Simulation summary

Task: estimate the r²SCAN+rVV10 result for CuK₄P₂S₈ (P1̄).
Answer: unit-cell volume (Z = 1) 376.6 Å³

Task: estimate the r2SCAN result for TiGa₂Ni₃O₈ (R3̄m).
Answer: cell volume V (hexagonal axes) 428.0 Å³, number of formula units Z 3 and volume per atom 10.19 Å³

Task: estimate the EAM (force field) result for Cu₃Ni (Pmmm).
Answer: cell volume V 46.88 Å³, number of atoms in the cell 4 and volume per atom 11.72 Å³

Task: estimate the PBE+D3(BJ) result for YSbI6 (R3).
Answer: unit-cell volume (hexagonal axes, 24 atoms) 982.7 Å³

Task: estimate the TM result for FeSi-type RuGe.
Answer: volume of the conventional unit cell 112.6 Å³ and number of atoms in the cell 8

Task: estimate the r²SCAN+U+rVV10 result for Tl3Mg2MnCl9 (P-3m1).
Answer: volume of the conventional unit cell 366.0 Å³, number of atoms in the cell 15 and volume per atom 24.40 Å³

Task: estimate the r2SCAN result for Rb4Ti4Si3O16 (R3m).
Answer: unit-cell volume (hexagonal axes) 1386 Å³ and number of atoms in the cell 81

Q: What does LDA give for PbIn₂Cl₂Br₂ (C2/m) (remark: doubtful: it relaxed to a cell whose proportions differ from the given one's by over 8%)?
A: The volume of the unit cell (Z = 2) is 418.5 Å³.

Task: estimate the RPBE result for Li2In2SiSe6 (Cc).
Answer: unit-cell volume 1243 Å³ and number of formula units Z 4

Task: estimate the r2SCAN result for two-layer pseudowollastonite (CaSiO₃).
Answer: cell volume 792.0 Å³ and number of formula units Z 12

Q: What does r2SCAN give for NaInSn (P3112)?
A: The volume of the unit cell is 254.6 Å³, the number of atoms in the cell is 9 and the volume per atom is 28.29 Å³.

Q: What does r2SCAN give for HfHo₂O₂N₂ (Pbam)?
A: The cell volume is 181.3 Å³, the number of formula units Z is 2 and the volume per atom is 12.95 Å³.

Task: estimate the PBE result for Cs2RbYF6 (Fm-3m).
Answer: unit cell volume 943.6 Å³ and number of formula units Z 4

Task: estimate the LDA result for InNa₃ (Fm3̄m).
Answer: cell volume V (16 atoms) 427.4 Å³

Task: estimate the r2SCAN result for TaMoB2 (Amm2).
Answer: cell volume 86.00 Å³ and number of formula units Z 2

Task: estimate the r2SCAN result for ZnSn₂Te₃ (P3̄m1).
Answer: cell volume V 175.1 Å³, number of atoms in the cell 6 and volume per atom 29.18 Å³